First-principles data

compound; space group; theory; result
SnWF5; C2/c; r2SCAN+U; E(VB) − E(VB−1) in the spin channel of the valence-band maximum 0.00 eV
Na2NpMoO6; P21/c; DFT (r2SCAN); E(VB) − E(VB−1) in the spin channel of the valence-band maximum 0.00 eV
RaNp(PO4)2; C2/c; DFT (r2SCAN); E(VB) − E(VB−1) in the spin channel of the valence-band maximum 0.00 eV
K2Co(SO4)2·6H2O; P21/c; r2SCAN+U; "E(VB) − E(VB−1) in the spin channel of the valence-band maximum 0.00 eV; E_VBM − E_VBM(opposite spin) 0.30 eV"
BaCu(CO3)2; P-1; DFT (r2SCAN); E(VB) − E(VB−1) in the spin channel of the valence-band maximum 0.37 eV
CsSnVBr6; P312; r2SCAN+U+rVV10; E(VB) − E(VB−1) in the spin channel of the valence-band maximum 0.14 eV
stannite-type Cu2CoGeSe4; -; DFT (r2SCAN); E(VB) − E(VB−1) in the spin channel of the valence-band maximum 0.12 eV
Cs2Cu2USe4; C2/m; r2SCAN+rVV10; E(VB) − E(VB−1) in the spin channel of the valence-band maximum 0.31 eV
CaNiPtO4; Imma; r2SCAN+U; E(VB) − E(VB−1) in the spin channel of the valence-band maximum 0.27 eV
Sr2FeO4; P21/c; r2SCAN+U; E(VB) − E(VB−1) in the spin channel of the valence-band maximum 0.00 eV
Tl4CePu3S8; R-3m; r2SCAN+rVV10; "E(VB) − E(VB−1) in the spin channel of the valence-band maximum 0.45 eV; E_VBM − E_VBM(opposite spin) 1.20 eV"
V4O7F5; P1; r2SCAN+U; E(VB) − E(VB−1) in the spin channel of the valence-band maximum 1.31 eV